First-principles data

hexagonal BaPb2I6 [P-6m2, #187]
functional: HSE06+D3
unit-cell volume: 398.7 Å³
number of formula units Z: 1
volume per atom: 44.30 Å³